Formula, Symmetry, Theory, Result, measured
Ca2Mo3O8, P63mc, r²SCAN+U, mass per unit volume 5.03 g cm⁻³; energy above the lowest-energy combination of other phases 135 meV atom⁻¹, -
Li6Zn3P4S16, P1, r2SCAN, mass per unit volume 2.40 g cm⁻³; energy above the lowest-energy combination of other phases 14 meV atom⁻¹; cohesive energy 3.44 eV atom⁻¹, -
MoO3, Pc, r²SCAN+rVV10, mass per unit volume 4.62 g cm⁻³; energy above the lowest-energy combination of other phases 17 meV atom⁻¹; cohesive energy 5.71 eV atom⁻¹, "MoO3 (orthorhombic, Pnma): cohesive energy = 2136 kJ/mol (atomization energy at 0 K); MoO3 (rhombic, Pnma): density = 4.7 g/cm³"
RhIrBiSb, P3m1, PBEsol, mass per unit volume 13.00 g cm⁻³; N(E_F) 0.56 per eV per atom, -
CaMg4ZnP4, P3m1, r²SCAN+rVV10, mass per unit volume 2.77 g cm⁻³; energy above the lowest-energy combination of other phases 12 meV atom⁻¹; cohesive energy 3.43 eV atom⁻¹, -
V3PS3, P6_3/m, r2SCAN, mass per unit volume 3.79 g cm⁻³; energy above the lowest-energy combination of other phases 66 meV atom⁻¹; cohesive energy 4.87 eV atom⁻¹; N(E_F) 0.30 per eV per atom, -
Ta6OsSi2, C2/c, PBE, mass per unit volume 14.62 g cm⁻³; energy above the lowest-energy combination of other phases 73 meV atom⁻¹; cohesive energy 7.80 eV atom⁻¹; N(E_F) 0.77 per eV per atom, -
CsBaBr3, Cmcm, r²SCAN+rVV10, mass per unit volume 4.06 g cm⁻³; cohesive energy 3.79 eV atom⁻¹, "CsBaBr3 (phase not stated): density = 3.8 g/cm³ (single crystal, Eu-doped)"
MnFe2S4, Imma, r2SCAN, mass per unit volume 3.93 g cm⁻³; cohesive energy 4.19 eV atom⁻¹; N(E_F) 0.36 per eV per atom, -
Co3GeSi2, P2_1, PBEsol, mass per unit volume 7.69 g cm⁻³; N(E_F) 0.19 per eV per atom, -
CoIrBe2, Fm-3m, r2SCAN, mass per unit volume 11.33 g cm⁻³; cohesive energy 5.28 eV atom⁻¹, -
kieserite-type MnSeO4·H2O, -, r²SCAN+U+rVV10, mass per unit volume 3.55 g cm⁻³; energy above the lowest-energy combination of other phases 30 meV atom⁻¹, "density = 3.48 g/cm³ (kieserite type, X-ray density)"
B3 MgS, -, r2SCAN, mass per unit volume 2.07 g cm⁻³; energy above the lowest-energy combination of other phases 29 meV atom⁻¹; cohesive energy 3.97 eV atom⁻¹, "MgS (Fm-3m): density = 2.66 g/cm³ (calculated from X-ray cell), cohesive energy = 739 kJ/mol (heats of formation)"
VF2, P42/mnm, PBE, mass per unit volume 3.87 g cm⁻³; cohesive energy 5.02 eV atom⁻¹, density = 3.96 g/cm³ (293 K)
CsCrICl2, Pnma, r²SCAN+rVV10, mass per unit volume 3.90 g cm⁻³; energy above the lowest-energy combination of other phases 9 meV atom⁻¹; cohesive energy 3.33 eV atom⁻¹, -
Ba3Sb4O13, R3m, r2SCAN, mass per unit volume 6.11 g cm⁻³; energy above the lowest-energy combination of other phases 157 meV atom⁻¹; cohesive energy 4.68 eV atom⁻¹, -
Pu3Si, Pm-3m, r2SCAN, mass per unit volume 13.27 g cm⁻³; energy above the lowest-energy combination of other phases -90 meV atom⁻¹; cohesive energy 4.08 eV atom⁻¹; N(E_F) 1.74 per eV per atom, -
PrAuPb, P63/mmc, r2SCAN, mass per unit volume 11.25 g cm⁻³; energy above the lowest-energy combination of other phases 136 meV atom⁻¹; N(E_F) 0.28 per eV per atom, -
ScNi4P2, P4_2/mnm, r2SCAN, mass per unit volume 6.74 g cm⁻³; energy above the lowest-energy combination of other phases -53 meV atom⁻¹; cohesive energy 5.06 eV atom⁻¹; N(E_F) 0.68 per eV per atom, -
Ba8CdTe3O18, P2_1/c, r2SCAN, mass per unit volume 6.56 g cm⁻³; energy above the lowest-energy combination of other phases 8 meV atom⁻¹; cohesive energy 4.89 eV atom⁻¹, -
half-Heusler LiMgSb, F-43m, r²SCAN+rVV10, mass per unit volume 3.52 g cm⁻³; energy above the lowest-energy combination of other phases -87 meV atom⁻¹; cohesive energy 2.76 eV atom⁻¹, -
Cr2SeSBr, Pnma, r2SCAN, mass per unit volume 4.10 g cm⁻³; cohesive energy 3.67 eV atom⁻¹, -
scheelite-type LiHoF4, -, r²SCAN+rVV10, mass per unit volume 5.96 g cm⁻³; energy above the lowest-energy combination of other phases 1 meV atom⁻¹, density = 5.72 g/cm³ (scheelite)
BaPdAs, P2_13, r²SCAN+rVV10, mass per unit volume 6.88 g cm⁻³; energy above the lowest-energy combination of other phases -34 meV atom⁻¹; cohesive energy 4.31 eV atom⁻¹; N(E_F) 0.29 per eV per atom, -